Calculated properties

Calculations on Hf2Ni3Si4 in P-3m1 with DFT-HSE06 (remark: doubtful: it includes the strain energy of another functional's geometry) yield an E_form of -0.42 eV/atom.
Calculations on Pt10CdIn in Cmmm (1 + 1 superlattice) with SevenNet-0 (machine-learned potential) yield an E_form of -0.14 eV/atom.
Calculations on CeCoAl4 in Pmma with DFT-r2SCAN yield an E_form of -0.49 eV/atom.
With PET-OMat-S (machine-learned potential), we obtain for LuYPd4Al2 in P-6m2 an E_form of -0.96 eV/atom.